With DFT-PBEsol, we obtain for Li2HgBr4 [I-42m, No. 121] a largest coupling of a shear thickness vibration of 9.8 %, a largest transverse coefficient e31,f of a clamped film of 0.28 C/m² and a largest harvesting figure e31,f²/ε of 1.1 GPa.